KAcFeH6 (P3m1) by mBEEF (remark: doubtful: it relaxed to a cell whose proportions differ from the given one's by over 8%) -> atomic volume 13 Å³/atom
YSn2 (Cmcm) by DFT-r2SCAN -> ε′(633 nm) -3.4, imaginary part of the relative permittivity at 633 nm 18
C6H6CoNO3P (P-1) by r2SCAN+rVV10 -> distance to the convex hull 157 meV atom⁻¹, cohesive energy (E_coh) 5.11 eV per atom, density ρ 2.17 g/cm³
Sb2SeS2 (C2/m) by r2SCAN+rVV10 -> band gap pressure coefficient -149 meV/GPa, calculated derivative of the band gap with respect to ln V 2.34 eV, calculated logarithmic volume derivative of the minimum direct bandgap 2.78 eV, bulk modulus 15.7 GPa
Sr3WO6 (C2/m), CB electrons by r2SCAN + spin-orbit coupling -> S (900 K, doping 1e+18 cm⁻³) -740 μV/K, S (900 K, doping 1e+19 cm⁻³) -542 μV/K, S (900 K, doping 1e+20 cm⁻³) -347 μV/K, S (900 K, doping 1e+21 cm⁻³) -167 μV/K
YAuGe (P6_3mc), CB electrons by HSE06 + spin-orbit coupling -> peak thermoelectric power factor per relaxation time at 300 K 17 ×10¹⁰ W/(m K² s), peak thermoelectric power factor per relaxation time at 600 K 34 ×10¹⁰ W/(m K² s), peak thermoelectric power factor per relaxation time at 900 K 35 ×10¹⁰ W/(m K² s)
Y2Cu5Al5 (Pmmm) by DFT-r2SCAN -> shear modulus G 76.7 GPa, Young modulus 187 GPa, ν 0.22, density ρ 5.44 g/cm³, bulk modulus 111 GPa, universal elastic anisotropy index 0.07
PrZrCl7 (P21) by r2SCAN+rVV10 -> density ρ 3.24 g/cm³, energy relative to competing phases 80 meV atom⁻¹
Ba2PoMnO6 (Fm-3m), (110) surface, 8.7 Å film by r2SCAN+rVV10 (remark: not the ground state; doubtful: it includes the strain energy of another functional's geometry) -> surface formation energy 1.5 J m-2
RbKAlF5 (Pmmm), +4.5% shear deformation between [010] and [100] by DFT-r2SCAN (remark: without LO-TO splitting) -> top zone-centre optical mode 636 cm-1
BaCuN (C2/c) by DFT-r2SCAN -> 5p orbital population per Ba atom (occupied states) 6.0, mean energy of the filled barium 5p states measured from the Fermi level -13.25 eV, 3d orbital population per Cu atom (occupied states) 9.5, mean energy of the filled copper 3d states measured from the Fermi level -3.10 eV, 2p orbital population per N atom (occupied states) 4.6, mean energy of the filled nitrogen 2p states measured from the Fermi level -2.77 eV
C16H32N4O8S2 (P-1) by r2SCAN+rVV10 -> distance to the convex hull 125 meV atom⁻¹, cohesive energy (E_coh) 4.39 eV per atom, density ρ 1.48 g/cm³
C11H16Cl3N5Pd (P-1), carbon-site vacancy (VC) by DFT-HSE06 -> acceptor ionization energy (0/-1) 1.45 eV, (0/-1) acceptor level below the conduction band 2.41 eV, (-1/-2) double acceptor level above the valence band 3.61 eV, (-1/-2) double acceptor level below the conduction band 0.26 eV
BaGa2 (Imma) by DFT-r2SCAN -> formation energy from the elements -0.5 eV per atom
amorphous In0.78Ga0.13Hf0.09O1.545 by DFT-r2SCAN (remark: a learned potential made the glass) -> ε(0) 15.045
TcO2F (Imma) by DFT-r2SCAN -> free-carrier plasma energy without interband screening 4.90 eV, minimum Drude plasma frequency over polarization directions 3.34 eV, position of the lowest plasmon resonance 2.65 eV, photon-energy span of the clear window above the plasmon 0.19 eV, Q_LSP (−ε′/ε″) at 633 nm 1.2, solar absorptance of an opaque sample 39 %